## Fm-3m Pt(100) on C2/c CaGa4O7(110), fit 2
r²SCAN+rVV10 results
shortest distance across: 2.02 Å
interface dipole: 0.863 eV

## MnPtCu2 (P4/mmm)
GGA-PBEsol results
density: 12.12 g/cm³
mean distance to the nearest neighbour: 2.631 Å
lattice constant a: 3.733 Å
lattice constant c: 3.708 Å
mean distance from the Cu site to its 12 nearest neighbours: 2.634 Å

## Sr3CaRhO6 (R-3c)
r²SCAN results
mean phonon frequency (Sr): 140 cm-1
mean phonon frequency (Ca): 252 cm-1
mean phonon frequency (Rh): 255 cm-1
mean phonon frequency (O): 373 cm-1

## C18H16N2 (P-1)
r²SCAN+rVV10 results
formation energy: 0.0 eV per atom

## WRu2Si (P4/mmm)
GGA-PBEsol results
density of states within about 0.2 eV of the Fermi level: 0.574 states/eV per atom
mean Fermi velocity: 5.292 10⁵ m/s
shear modulus (Hill average): 154.2 GPa
Young's modulus (Hill average): 397.4 GPa
elastic constant C11: 568.1 GPa
elastic constant C12: 138.6 GPa

## Fe3Rh4Zn (Pmmm)
r²SCAN results
log moment slope with log volume: 0.27
hydrostatic bulk modulus: 211 GPa

## SrTaAsO6 (P312)
r²SCAN results
remark: signs depend on the cell's orientation
ions' part of the Pockels coefficient (r22): -3.50 pm/V
ions' part of the Pockels coefficient (r41): -0.43 pm/V

## delta1-molybdenum mononitride
OFR2 results
density of states within about 0.2 eV of the Fermi level: 0.549 states/eV per atom
mean Fermi velocity: 6.244 10⁵ m/s